Simulation summary

With DFT-LDA, we obtain for Ni4Cu3Zn (I4/mmm) (-2.4% biaxial strain in the (100) plane) (remark: doubtful: the average over energy may be far from the value at the Fermi level itself, and can even change the other way) a density of states within about 0.2 eV of the Fermi level of 1.103 states/eV per atom.